DFT results

crystal & symmetry & method & result \\
\hline
Ru$_{2}$Ca$_{2}$Si$_{2}$B & C2/m, monoclinic & DFT (r2SCAN) & field gradient Vzz (Ca) -1.00 ×10²¹ V/m²; field gradient's asymmetry (Ca) 0.26; quadrupole coupling size (Ca) 0.982 MHz; highest NQR line (Ca) 0.209 MHz; field gradient Vzz (Ru) 5.79 ×10²¹ V/m²; field gradient's asymmetry (Ru) 0.38 \\
Ca2YGaTe5 & Cmc21 & r²SCAN+rVV10 & field gradient Vzz (Y) -1.09 ×10²¹ V/m²; field gradient's asymmetry (Y) 0.43; field gradient Vzz (Ga) -3.78 ×10²¹ V/m²; field gradient's asymmetry (Ga) 0.56; quadrupole coupling size (Ga) 15.6 MHz; highest NQR line (Ga) 8.21 MHz \\
KScSnF6 & P3 & DFT (r2SCAN) & field gradient Vzz (K) -0.27 ×10²¹ V/m²; field gradient's asymmetry (K) 0.00; quadrupole coupling size (K) 0.396 MHz; highest NQR line (K) 0.198 MHz; field gradient Vzz (Sc) 4.03 ×10²¹ V/m²; field gradient's asymmetry (Sc) 0.00 \\
Ca$_{2}$Mg$_{2}$CuP$_{3}$ (calcium magnesium copper phosphide) & P6$_{3}$/mmc, hexagonal & DFT (r2SCAN) & field gradient Vzz (Ca) -0.32 ×10²¹ V/m²; field gradient's asymmetry (Ca) 0.00; quadrupole coupling size (Ca) 0.314 MHz; highest NQR line (Ca) 0.067 MHz; field gradient Vzz (Mg) 0.60 ×10²¹ V/m²; field gradient's asymmetry (Mg) 0.00 \\